Computed values

DD-r2SCANH with spin-orbit coupling run on trigonal CdSnTeO6 in P312, no. 149 finished: DD-r²SCANH direct–fundamental gap difference E_g,dir − E_g = 0.47 eV
DD-r2SCANH with spin-orbit coupling run on rhombohedral SrSO3 in R3m, no. 160 finished: DD-r²SCANH direct–fundamental gap difference E_g,dir − E_g = 0.53 eV
DD-r2SCANH with spin-orbit coupling run on tetragonal ThZnPN in P4/nmm, no. 129 finished: DD-r²SCANH direct–fundamental gap difference E_g,dir − E_g = 0.00 eV
DD-r2SCANH with spin-orbit coupling run on monoclinic Ge2ICl3 in Cm, no. 8 finished: DD-r²SCANH direct–fundamental gap difference E_g,dir − E_g = 0.02 eV
DD-r2SCANH run on grossular (Ca3Al2Si3O12) finished: DD-r²SCANH direct–fundamental gap difference E_g,dir − E_g = 0.00 eV
DD-r2SCANH with spin-orbit coupling run on trigonal TlZnMoO4(OH) in P3_1, no. 144 finished: DD-r²SCANH direct–fundamental gap difference E_g,dir − E_g = 0.00 eV
DD-r2SCANH with spin-orbit coupling run on high-temperature hexagonal BaAl2O4 finished: DD-r²SCANH direct–fundamental gap difference E_g,dir − E_g = 0.15 eV
DD-r2SCANH with spin-orbit coupling run on Ba2Mg(BO3)2 in R-3m finished: DD-r²SCANH direct–fundamental gap difference E_g,dir − E_g = 0.00 eV
DD-r2SCANH with spin-orbit coupling run on orthorhombic Tl8B2Se6BrCl in Amm2, no. 38 finished: DD-r²SCANH direct–fundamental gap difference E_g,dir − E_g = 0.05 eV
DD-r2SCANH with spin-orbit coupling run on CaIn2N2 in P63/mmc finished: DD-r²SCANH direct–fundamental gap difference E_g,dir − E_g = 0.00 eV
DD-r2SCANH with spin-orbit coupling run on triclinic Ba3Cu2Ge7S18 in P1, no. 1 finished: DD-r²SCANH direct–fundamental gap difference E_g,dir − E_g = 0.04 eV
DD-r2SCANH with spin-orbit coupling run on bonacinaite (ScAsO4·2H2O) finished: DD-r²SCANH direct–fundamental gap difference E_g,dir − E_g = 0.00 eV